Calculated properties

Sc6Ni2Au (space group Immm) | r²SCAN | N(E_F): 1.03 per eV per atom
SrSi7P10 (space group P1) | r²SCAN | mean atomic volume: 20 Å³/atom